First-principles data

Task: estimate the strained cells' stresses (r²SCAN) result for BaV$_2$O$_6$ [Pbcn, #60].
Answer: P-wave modulus M as provided to AMSET 111 GPa

Task: estimate the SevenNet-0 (machine-learned potential) result for La$_4$IrRh$_3$Au$_2$ [Cm, #8] (+0.75% [100] uniaxial strain).
Answer: cell volume per atom 24.0 Å³ per atom

Task: estimate the r²SCAN+U+rVV10 result for K$_3$TiBr$_6$ [P2$_1$/c, #14].
Answer: Curie point temperature 0.89 K, mean-field ordering temperature 1.2 K, asymptotic Curie temperature 1.2 K, magnon energy bandwidth 1.1 meV, spin-wave stiffness 5.5 meV Å² and magnetic exchange stiffness (A$_{ex}$) 0.01 pJ/m

Q: What does r²SCAN give for KHoBeF$_6$ [P2$_1$/m, #11]?
A: The stiffness coefficient c$_{44}$ is 49.7 GPa, the stiffness coefficient c$_{55}$ is 34.1 GPa, the stiffness coefficient c$_{66}$ is 20.9 GPa, the stiffness coefficient c$_{15}$ is -4.0 GPa, the stiffness coefficient c$_{25}$ is 9.1 GPa and the stiffness coefficient c$_{35}$ is 11.5 GPa.

Q: What does r²SCAN give for a (100) slab of cubic antiperovskite Sr$_3$AsN (remark: may be polar)?
A: The surface formation energy is 0.81 J m⁻².

Task: estimate the r²SCAN+rVV10 result for C$_{12}$H$_{12}$O$_2$S [P1, #1].
Answer: C–H nearest-neighbor distance 1.08 Å, C–O nearest-neighbor distance 1.22 Å, C–C nearest-neighbor distance 1.34 Å and C–S nearest-neighbor distance 1.82 Å

Q: What does r²SCAN give for the (1 1 0) face of monoclinic Tl2RuCl2Br4 [C2/m, No. 12] (17.0-Å-thick slab)?
A: The net magnetic moment μ is 0.22 μB/atom.

Q: What does r²SCAN with HSE06 band edges give for Li on Mg's site in MgSiO3 [Pbca] (site 8c at 0.14 0.12 0.51, in the growth that favours it most) (remark: further charges may be stable)?
A: The ΔE$_f$(q = 0) with the Fermi energy at the VBM is 1.23 eV and the ΔE$_f$(q = -1) with the Fermi energy at the VBM is 3.28 eV.

Task: estimate the r²SCAN+rVV10 result for BaEuZnS$_3$ [Cmcm, #63].
Answer: N(E$_F$) 0.20 per eV per atom

Task: estimate the r²SCAN+rVV10 result for glassy Pb-Ba-Bi-O (cation ratio Pb:Ba:Bi = 50:40:10) (remark: a learned potential made the glass).
Answer: specific heat capacity in the harmonic approximation at 500 K 0.249 J/(g K) and specific heat capacity in the harmonic approximation at 600 K 0.252 J/(g K)

Q: What does r²SCAN give for Ba$_2$Pt [P4$_2$/mnm, #136] (remark: metallic, and in good metals electrons carry most of the heat)?
A: The B/G is 2.30, the longitudinal sound velocity v$_L$ is 2.61 km/s, the sound velocity v$_T$ (shear mode) is 1.37 km/s, the average sound velocity is 1.53 km/s, the θ$_{Debye}$ is 129 K and the minimum lattice thermal conductivity is 0.24 W/m·K.

Q: What does r²SCAN+rVV10 give for I41/amd MoB(001) on Fd-3m C(100) (remark: this method failed a lab check: work of separation)?
A: The ideal work of separation (W$_{sep}$) is 3.47 J m⁻².